DFT results

r2SCAN+U predicts that CoSbAsO6 (space group P-31c) (at 300 K) has a lattice component of thermal conductivity (κ$_l$) of 12 W/(m K), a lattice thermal conductivity κ$_{pure}$ of isotopically pure material of 12 W/(m K), a lattice thermal conductivity of a polycrystal with 100 nm grains of 7.2 W/(m K), a thermal diffusivity α (lattice only) of 4.3 mm²/s, a constant-volume heat capacity of 2.73 MJ/(m³ K) and an anharmonic phonon line width in % of frequency (heat-capacity-weighted average) of 1.1. HSE06+D3 gives Cl (space group Cmce, no. 64) (remark: doubtful) a directional harmonic mean hole mass ⟨1/m$_h$*⟩⁻¹ of 7.059 m_e.